DFT results

- InNbO₄ (110) covered by SrMg (110): r2SCAN+rVV10 with HSE06 band edges (remark: this method failed a lab check: a barrier's change between two metals on one substrate) electron barrier 0.34 eV, hole barrier 4.53 eV
- Sc3CoC4 on 6H-SiC(0001): r2SCAN with HSE06 band edges (remark: this method failed its lab check) electron barrier 1.02 eV, hole barrier 1.89 eV
- Ba₂HfS₄ (001) covered by LaPb₃ (100): r2SCAN+rVV10 with HSE06 band edges (remark: this method failed a lab check: a barrier's change between two metals on one substrate) electron barrier -0.68 eV, hole barrier 2.30 eV
- CaAl₂/O-terminated diamond (100) Schottky contact: r2SCAN with HSE06 band edges (remark: this method failed its lab check) electron barrier 4.56 eV, hole barrier 0.74 eV